DFT results

monoclinic Mo2Ta2Ca3O12 (Pm) by r2SCAN+U => volume of the conventional unit cell (Z = 1) 237.1 Å³
half-Heusler SnCoTi by GGA-PBE => unit cell volume 211.0 Å³, number of atoms in the cell 12
tetragonal Pd2LaP2 (I4/mmm) by r²SCAN => unit cell volume (Z = 2) 176.4 Å³, volume per atom 17.64 Å³
orthorhombic FeNaGe (Pmmn) by r²SCAN => volume of the unit cell (Z = 2) 115.6 Å³
Sc2CN (R-3m) by r²SCAN => unit cell volume (hexagonal axes, Z = 3) 145.2 Å³
trigonal Zn2CaO3 (P3m1) by rigid-ion Morse (force field) => unit cell volume 82.25 Å³, number of formula units Z 1
BaAl2TiO6 (R32) by SevenNet-l3i5+D3(BJ) (machine-learned potential) => volume of the conventional unit cell (hexagonal axes) 322.5 Å³, number of formula units Z 3, volume per atom 10.75 Å³
trigonal Sn2NbS6 (P-3m1) by PBE+D3(BJ) => volume of the unit cell (9 atoms) 189.0 Å³